- K2Te5 (space group C2/m): PET-OMAD-S (machine-learned potential) volume of the conventional unit cell 499.9 Å³, number of formula units Z 2
- ThAsPo3 (space group P4/nmm): r2SCAN+rVV10 unit cell volume (Z = 2) 325.3 Å³
- bcc K: PBEsol unit cell volume 138.3 Å³, number of atoms in the cell 2
- La2PSb (space group P4/mmm): HSE06 cell volume 125.5 Å³, number of formula units Z 1
- Be4SO3 (space group No. 215): r2SCAN+D4 volume of the conventional unit cell (Z = 1) 68.12 Å³, volume per atom 8.515 Å³
- Rh3Sc2Li (space group No. 164): r²SCAN unit cell volume (12 atoms) 182.4 Å³
- Bi2O2(SO4) (space group C2/c): r²SCAN cell volume (Z = 4) 471.6 Å³
- ZnHg4Se2Te3 (space group I-4m2): r²SCAN volume of the conventional unit cell (20 atoms) 634.9 Å³
- AgScPo2 (space group No. 164): r2SCAN+rVV10 unit cell volume 112.8 Å³, number of formula units Z 1
- AuSb (space group No. 225): r²SCAN unit cell volume 185.2 Å³, number of formula units Z 4
- AuVO3 (space group Cm): r²SCAN cell volume V 158.3 Å³, number of atoms in the cell 10
- Ga5Ru2Sr (space group No. 71): HSE06 cell volume 298.5 Å³, number of atoms in the cell 16
- MnGe5As2 (space group P3m1): r²SCAN cell volume 369.1 Å³, number of formula units Z 2
- PbCdP2 (space group No. 122): PET-OMat-S (machine-learned potential) cell volume V (Z = 4) 446.2 Å³
- WSSe (space group No. 160): r2SCAN+rVV10 unit-cell volume (hexagonal axes) 173.5 Å³, number of formula units Z 3, volume per atom 19.27 Å³
- CoTiSi (space group No. 62): MACE-MPA-0 (machine-learned potential) unit-cell volume 157.4 Å³, number of atoms in the cell 12